Computed values

formula & space group & system & lab value & functional & result \\
\hline
KPt$_{2}$Se$_{3}$ & R$\bar{3}$m & - & - & r2SCAN+rVV10 & isochoric heat capacity C$_{V}$ at T = 50 K 52.2 J/(mol K); isochoric heat capacity C$_{V}$ at T = 100 K 102.0 J/(mol K); isochoric heat capacity C$_{V}$ at T = 200 K 134.4 J/(mol K); isochoric heat capacity C$_{V}$ at T = 298 K 142.2 J/(mol K); isochoric heat capacity C$_{V}$ at T = 600 K 147.6 J/(mol K); isochoric heat capacity C$_{V}$ at T = 1000 K 148.8 J/(mol K) \\
Co$_{4}$Al & I4/m & - & - & r²SCAN & E above hull 91 meV/atom; cohesive energy per atom 4.62 eV per atom; total DOS at the Fermi energy 0.63 per eV per atom; Sommerfeld parameter γ from the bare DOS at E$_{F}$ 7.40 mJ/(mol K²); D$_{calc}$ 7.69 g/cm³ \\
Cr$_{2}$N & Pbcn & - & Cr2N (P-31m): density = 6.51 g/cm³ (X-ray density); Cr2N (hexagonal, P-31m): cohesive energy = 4.78 eV per atom (atomization enthalpy at 298 K, thermochemical cycle) & r²SCAN & E above hull 127 meV/atom; cohesive energy per atom 4.37 eV per atom; total DOS at the Fermi energy 0.15 per eV per atom; Sommerfeld parameter γ from the bare DOS at E$_{F}$ 1.02 mJ/(mol K²); D$_{calc}$ 6.26 g/cm³ \\
Au$_{12}$In$_{5}$Ga$_{2}$ & C2/m & - & - & r²SCAN & E above hull 34 meV/atom; cohesive energy per atom 3.26 eV per atom; total DOS at the Fermi energy 0.25 per eV per atom; Sommerfeld parameter γ from the bare DOS at E$_{F}$ 11.2 mJ/(mol K²); D$_{calc}$ 13.75 g/cm³; heat of formation with spin-orbit effects included -0.165 eV per atom \\
Zn$_{2}$Ni$_{3}$O$_{8}$ & P6$_{3}$mc & - & - & r2SCAN+U & phonon contribution to the entropy (T = 50 K) 8 J/(mol K); phonon contribution to the entropy (T = 100 K) 38 J/(mol K); phonon contribution to the entropy (T = 200 K) 117 J/(mol K); phonon contribution to the entropy (T = 298 K) 196 J/(mol K); phonon contribution to the entropy (T = 600 K) 382 J/(mol K); phonon contribution to the entropy (T = 1000 K) 538 J/(mol K) \\
Zr$_{2}$Ni$_{2}$GeSi & P4mm & at the lattice parameters of Nb$_{2}$Ni$_{2}$GeSi & - & PBEsol+DMFT & γ 12.246 mJ/(mol K²) \\
GaAlBi & P$\bar{1}$ & - & - & r²SCAN & E above hull 157 meV/atom; cohesive energy per atom 2.76 eV per atom; total DOS at the Fermi energy 0.37 per eV per atom; Sommerfeld parameter γ from the bare DOS at E$_{F}$ 2.64 mJ/(mol K²); D$_{calc}$ 7.10 g/cm³; heat of formation with spin-orbit effects included 0.157 eV per atom \\
Ag$_{5}$RhPt$_{2}$ & P3m1 & at the lattice parameters of Fe$_{5}$RhPt$_{2}$ & - & PBEsol+DMFT & γ 15.104 mJ/(mol K²) \\
TbPd2Ge2 & I4/mmm & - & - & r²SCAN & E above hull 0.0 meV/atom; total DOS at the Fermi energy 0.46 per eV per atom; Sommerfeld parameter γ from the bare DOS at E$_{F}$ 5.40 mJ/(mol K²); D$_{calc}$ 9.44 g/cm³ \\
CoPt$_{2}$ & Immm & at the lattice parameters of RhPt$_{2}$ & - & PBEsol+DMFT & γ 54.54 mJ/(mol K²) \\
NbSnSSe3 & P3m1 & - & - & PBEsol+DMFT & γ 10.548 mJ/(mol K²) \\
Co-alloyed PtAl (Co site fraction 1/12 on the Pt sublattice) & - & - & - & r²SCAN & relative volume change upon formation from the pure elements -6.59 %; Δ$_{f}$H -1.05 eV/atom; energy relative to the lowest-energy decomposition products 0.018 eV/atom \\
La$_{3}$RhAu$_{2}$ & C2/m & - & - & r²SCAN & E above hull 46 meV/atom; cohesive energy per atom 4.84 eV per atom; total DOS at the Fermi energy 0.54 per eV per atom; Sommerfeld parameter γ from the bare DOS at E$_{F}$ 7.56 mJ/(mol K²); D$_{calc}$ 8.89 g/cm³; heat of formation with spin-orbit effects included -0.827 eV per atom \\
Ba2CoIr3Cu2 & Pm & - & - & PBEsol+DMFT & γ 72.632 mJ/(mol K²) \\
TlPu$_{2}$Cl$_{6}$ & P$\bar{3}$1m & - & - & r2SCAN+rVV10 & E above hull 97 meV/atom; cohesive energy per atom 4.10 eV per atom; total DOS at the Fermi energy 0.62 per eV per atom; Sommerfeld parameter γ from the bare DOS at E$_{F}$ 13.23 mJ/(mol K²); D$_{calc}$ 5.07 g/cm³; heat of formation with spin-orbit effects included -2.070 eV per atom \\
La$_{4}$Au$_{3}$Sn & Pmm2 & - & - & r²SCAN & E above hull 45 meV/atom; cohesive energy per atom 4.52 eV per atom; total DOS at the Fermi energy 0.86 per eV per atom; Sommerfeld parameter γ from the bare DOS at E$_{F}$ 16.24 mJ/(mol K²); D$_{calc}$ 9.04 g/cm³; heat of formation with spin-orbit effects included -0.888 eV per atom \\